Calculated properties

According to r2SCAN, for one domain at 0 K, Rb6BaSnNb6O21 (space group R3) has a size of the longitudinal piezoelectric coefficient d along c of 9.9 pC/N.